DFT results

## CuFe6Ni7 in P4/mmm, at 1.5 GPa
EAM (force field) results
mean atomic volume: 11.2 Å^3/atom